1. LiSCN (lithium sulfocyanate) in Pnma: r²SCAN+rVV10 theoretical density 1.85 g/cm³, signed distance to the hull of all other phases (positive above) 118 meV atom⁻¹, cohesive energy per atom 4.76 eV/atom
2. rutile TiO2 in P42/mnm: r2SCAN theoretical density 4.230 g/cm³, average distance from each atom to its closest neighbor 1.952 Å, a-axis length 4.602 Å, length of lattice vector c 2.961 Å, shortest Ti–X distance (X any atom) 1.952 Å; vs experimental value: density 4.3 g/cm³ (rutile, specific gravity), a = 4.59 Å (tP6)